Calculated properties

beta-gallium oxide, Si_Ga–C_O complex / PBE0 (remark: C_O–Si_Ga(+5) may not be converged) / (5+/+) level relative to the valence band maximum: 2.50 eV